{"formula": "trigonal CdZn3S2Te2", "sg": "P3m1", "xc": "r²SCAN", "volume of the conventional unit cell [Å³]": 203.7, "number of formula units Z": 1, "volume per atom [Å³]": 25.46}
{"formula": "trigonal PbGe2SSe2", "sg": "P-3m1", "xc": "PET-MAD-S 1.6 (machine-learned potential)", "cell volume V (Z = 1) [Å³]": 143.1}